Computed values

We ran r2SCAN+U on MnFe(PO4)2 (Pmn2_1, orthorhombic) and found that its total magnetic moment per atom is 0.00 μB per atom.
When Fe7Ga (I4/mmm, tetragonal) is calculated with r2SCAN, the total magnetic moment per atom is 2.23 μB per atom.